Within r²SCAN, tetragonal RuFeSi2 (P4/mmm, tetragonal) is found to have an energy above the convex hull of 60 meV per atom, a cohesive energy Ec of 5.49 eV per atom, a density of states at the Fermi energy of 0.18 per eV per atom, a Sommerfeld parameter γ from the bare DOS at EF of 1.72 mJ/(mol K²) and a ρ_calc of 7.79 g/cc.
cubic Co4RuMo (F-43m, cubic) was studied in PBEsol+DMFT, where its γ equals 65.64 mJ/(mol K²).
Within r2SCAN+rVV10, monoclinic U3In2Se6 (C2/m, monoclinic) is found to have an energy above the convex hull of 95 meV per atom, a cohesive energy Ec of 4.80 eV per atom, a density of states at the Fermi energy of 0.44 per eV per atom, a Sommerfeld parameter γ from the bare DOS at EF of 11.4 mJ/(mol K²), a ρ_calc of 6.86 g/cc and a formation energy with SOC of -1.188 eV per atom.
GaMo2C MAX phase (uniaxially strained by -0.75% along [11-20]) was studied in PBEsol+DMFT, where its γ equals 6.156 mJ/(mol K²).
PdAu6Al (Amm2) was studied in r²SCAN, where its energy above the convex hull equals 43 meV per atom, its cohesive energy Ec equals 3.72 eV per atom, its density of states at the Fermi energy equals 0.29 per eV per atom, its Sommerfeld parameter γ from the bare DOS at EF equals 5.52 mJ/(mol K²), its ρ_calc equals 16.25 g/cc and its formation energy with SOC equals -0.197 eV per atom.
tetragonal BiAg3Se4 (I-42m, tetragonal) was studied in r2SCAN+rVV10, where its energy above the convex hull equals 148 meV per atom, its cohesive energy Ec equals 2.93 eV per atom, its density of states at the Fermi energy equals 0.45 per eV per atom, its Sommerfeld parameter γ from the bare DOS at EF equals 8.48 mJ/(mol K²), its ρ_calc equals 6.34 g/cc and its formation energy with SOC equals -0.046 eV per atom.
cubic Fe2CuSe4 (Fd-3m, cubic) was studied in r²SCAN, where its energy above the convex hull equals 70 meV per atom, its cohesive energy Ec equals 3.62 eV per atom, its density of states at the Fermi energy equals 0.69 per eV per atom, its Sommerfeld parameter γ from the bare DOS at EF equals 11.41 mJ/(mol K²) and its ρ_calc equals 5.95 g/cc.
Within r²SCAN, hexagonal Hf4C2AsSe (P-6m2, hexagonal) is found to have an energy above the convex hull of 10 meV per atom, a cohesive energy Ec of 6.96 eV per atom, a density of states at the Fermi energy of 0.30 per eV per atom, a Sommerfeld parameter γ from the bare DOS at EF of 5.68 mJ/(mol K²), a ρ_calc of 11.7 g/cc and a formation energy with SOC of -1.204 eV per atom.
orthorhombic Pd5TiSc2 (Pbam, orthorhombic) was studied in r²SCAN, where its energy above the convex hull equals 7 meV per atom, its cohesive energy Ec equals 4.97 eV per atom, its density of states at the Fermi energy equals 0.65 per eV per atom, its Sommerfeld parameter γ from the bare DOS at EF equals 12.32 mJ/(mol K²) and its ρ_calc equals 8.57 g/cc.
When unstrained NbO (ordered defect NaCl, Pm-3m) is measured, the Sommerfeld coefficient is 2.48 mJ/(mol K²). Within PBEsol+DMFT, cubic NbO (Pm-3m, cubic) (uniaxially strained by +0.75% along [111]) is found to have a γ of 2.588 mJ/(mol K²).
Within r²SCAN, Mg2Sc3CrS8 (R-3m) is found to have a phonon entropy at 50 K of 21 J/(mol K), a phonon entropy at 100 K of 87 J/(mol K), a phonon entropy at 200 K of 238 J/(mol K), a phonon entropy at 298 K of 356 J/(mol K), a phonon entropy at 600 K of 584 J/(mol K) and a phonon entropy at 1000 K of 759 J/(mol K).
tetragonal PtNi12Fe3 (P4/mmm, tetragonal) was studied in r²SCAN, where its energy above the convex hull equals 17 meV per atom, its cohesive energy Ec equals 4.83 eV per atom, its density of states at the Fermi energy equals 0.74 per eV per atom, its Sommerfeld parameter γ from the bare DOS at EF equals 28.0 mJ/(mol K²), its ρ_calc equals 9.96 g/cc and its formation energy with SOC equals -0.110 eV per atom.
cubic Cu15Si4 (I-43d, cubic) was studied in r²SCAN, where its heat capacity Cv at 50 K equals 118 J/(mol K), its heat capacity Cv at 100 K equals 276 J/(mol K), its heat capacity Cv at 200 K equals 403 J/(mol K), its heat capacity Cv at 298 K equals 439 J/(mol K), its heat capacity Cv at 600 K equals 466 J/(mol K) and its heat capacity Cv at 1000 K equals 471 J/(mol K).
Within r²SCAN, trigonal Ru3Mn8W (P3m1, trigonal) is found to have an energy above the convex hull of 227 meV per atom, a cohesive energy Ec of 4.30 eV per atom, a density of states at the Fermi energy of 0.79 per eV per atom, a Sommerfeld parameter γ from the bare DOS at EF of 22.2 mJ/(mol K²), a ρ_calc of 10 g/cc and a formation energy with SOC of 0.089 eV per atom.
Within r²SCAN, orthorhombic Ga2Pt3La2 (Cmcm, orthorhombic) is found to have an energy above the convex hull of 0.0 meV per atom, a cohesive energy Ec of 5.51 eV per atom, a density of states at the Fermi energy of 0.44 per eV per atom, a Sommerfeld parameter γ from the bare DOS at EF of 7.21 mJ/(mol K²), a ρ_calc of 11.19 g/cc and a formation energy with SOC of -1.109 eV per atom.
La3RuPt2 (P4/mmm) was studied in r²SCAN, where its energy above the convex hull equals 111 meV per atom, its cohesive energy Ec equals 5.73 eV per atom, its density of states at the Fermi energy equals 0.45 per eV per atom, its Sommerfeld parameter γ from the bare DOS at EF equals 6.36 mJ/(mol K²), its ρ_calc equals 10.59 g/cc and its formation energy with SOC equals -0.788 eV per atom.
Within r²SCAN, orthorhombic ZnPd5Mn2 (Pbam, orthorhombic) is found to have an energy above the convex hull of 0.0 meV per atom, a cohesive energy Ec of 4.06 eV per atom, a density of states at the Fermi energy of 0.24 per eV per atom, a Sommerfeld parameter γ from the bare DOS at EF of 4.48 mJ/(mol K²) and a ρ_calc of 10.05 g/cc.
the (001) tetragonal InCo8 surface (I4/mmm, tetragonal) (7.1 Å thick) was studied in PBEsol+DMFT, where its γ equals 279.81 mJ/(mol K²).
hexagonal SnFe3 (P6_3/mmc, hexagonal) was studied in PBEsol+DMFT, where its γ equals 142.80 mJ/(mol K²).
Within r2SCAN, harmonic, tetragonal Ga2Mn (P4/mmm, tetragonal) is found to have a r2SCAN ratio of the top to the bottom of the first phonon gap (1 if gapless) of 1, a zero-point vibrational energy (ZPVE) from the r2SCAN meta-GGA of 28.7 meV per atom and a vibrational contribution to the entropy at 298 K using the r²SCAN functional of 103.8 J/(mol K).
tetragonal Al2Ni9Mo (P4/mmm, tetragonal) was studied in r²SCAN, where its energy above the convex hull equals 0.0 meV per atom, its cohesive energy Ec equals 4.86 eV per atom, its density of states at the Fermi energy equals 0.36 per eV per atom, its Sommerfeld parameter γ from the bare DOS at EF equals 10.3 mJ/(mol K²) and its ρ_calc equals 8.42 g/cc.
Within r²SCAN, the Cu3Sn-based alloy with site fractions of 6/30 Pd on the Cu sublattice and 2/10 Zn on the Sn sublattice is found to have a relative formation volume of -8.42 %, a formation energy (E_form) of -0.132 eV/atom and an energy relative to competing phases of 0.057 eV/atom.
Within r²SCAN, orthorhombic Ga3Au5Sr2 (Ibam, orthorhombic) is found to have an energy above the convex hull of 7 meV per atom, a cohesive energy Ec of 3.55 eV per atom, a density of states at the Fermi energy of 0.38 per eV per atom, a Sommerfeld parameter γ from the bare DOS at EF of 9.0 mJ/(mol K²), a ρ_calc of 10.5 g/cc and a formation energy with SOC of -0.635 eV per atom.
Within PBEsol+DMFT, Zr3TiGe2 (Fmm2) is found to have a γ of 9.294 mJ/(mol K²).
Within r2SCAN+rVV10, cubic Ga4SbAs3 (P-43m, cubic) is found to have a heat capacity Cv at 50 K of 58.4 J/(mol K), a heat capacity Cv at 100 K of 121.6 J/(mol K), a heat capacity Cv at 200 K of 172.8 J/(mol K), a heat capacity Cv at 298 K of 186.4 J/(mol K), a heat capacity Cv at 600 K of 196.0 J/(mol K) and a heat capacity Cv at 1000 K of 198.4 J/(mol K).
monoclinic BaSiBi2 (P2_1, monoclinic) was studied in a learned potential, harmonic, at constant volume, without any electrons' part, on a structure that the potential relaxed and DFT didn't, where its MLIP harmonic CV(298 K) equals 94.0 J/(mol K).
Within r2SCAN, harmonic, at constant volume, orthorhombic SrSnO3 (Pnma) is found to have a harmonic heat capacity at 298 K by r2SCAN of 101.0 J/(mol K).
hexagonal AlCuRhMg3Y3 (P-6, hexagonal) was studied in r²SCAN, where its energy above the convex hull equals 13 meV per atom, its cohesive energy Ec equals 3.79 eV per atom, its density of states at the Fermi energy equals 0.84 per eV per atom, its Sommerfeld parameter γ from the bare DOS at EF equals 17.82 mJ/(mol K²) and its ρ_calc equals 4.47 g/cc.
Within r²SCAN, monoclinic In2Pd4Ba3 (C2/m, monoclinic) is found to have an energy above the convex hull of 51 meV per atom, a cohesive energy Ec of 3.66 eV per atom, a density of states at the Fermi energy of 0.43 per eV per atom, a Sommerfeld parameter γ from the bare DOS at EF of 9.00 mJ/(mol K²) and a ρ_calc of 7.24 g/cc.
Experimentally, ZrS2 (P-3m1) has a standard entropy of 18.7 cal/(mol K) (298 K). Within r2SCAN+rVV10, rhombohedral ZrS2 (R-3m, rhombohedral) is found to have a phonon entropy at 50 K of 7.2 J/(mol K), a phonon entropy at 100 K of 23.7 J/(mol K), a phonon entropy at 200 K of 57.9 J/(mol K), a phonon entropy at 298 K of 83.4 J/(mol K), a phonon entropy at 600 K of 132.9 J/(mol K) and a phonon entropy at 1000 K of 170.4 J/(mol K).
Rb4La3CeSe8 (R-3m) was studied in r2SCAN+rVV10, where its heat capacity Cv at 50 K equals 200 J/(mol K), its heat capacity Cv at 100 K equals 325 J/(mol K), its heat capacity Cv at 200 K equals 378 J/(mol K), its heat capacity Cv at 298 K equals 389 J/(mol K), its heat capacity Cv at 600 K equals 397 J/(mol K) and its heat capacity Cv at 1000 K equals 398 J/(mol K).
tetragonal NiFe2Mo (I-4m2, tetragonal) was studied in r²SCAN, where its energy above the convex hull equals 204 meV per atom, its cohesive energy Ec equals 4.76 eV per atom, its density of states at the Fermi energy equals 0.59 per eV per atom, its Sommerfeld parameter γ from the bare DOS at EF equals 5.52 mJ/(mol K²) and its ρ_calc equals 9.08 g/cc.